Simulation summary

Co2Ga2Sn [P-3m1] / PBEsol+DMFT / electronic specific-heat coefficient γ: 11.145 mJ/(mol K²)
niobium nitride (NbN) [Cmcm, No. 63], on the lattice of MoN / PBEsol+DMFT / electronic specific-heat coefficient γ: 1.674 mJ/(mol K²) [experiment: unstrained NbN (phase not stated): Sommerfeld coefficient = 2.6 mJ/(mol K²) (low-temperature specific heat)]